formula	symmetry	functional	result
chalcopyrite CuBSe₂	I4̄2d, No. 122	r²SCAN	combined compliance S11 + S12 (0 K) 7.27 1/TPa; compliance coefficient S13 (0 K) -3.86 1/TPa; compliance coefficient S33 (0 K) 11.4 1/TPa
TaW₃ intermetallic	Immm, No. 71	r²SCAN	compliance coefficient S11 (0 K) 2.56 1/TPa; compliance coefficient S22 (0 K) 3.04 1/TPa; compliance coefficient S33 (0 K) 3.09 1/TPa; compliance coefficient S12 (0 K) -0.68 1/TPa; compliance coefficient S13 (0 K) -0.71 1/TPa; compliance coefficient S23 (0 K) -1.21 1/TPa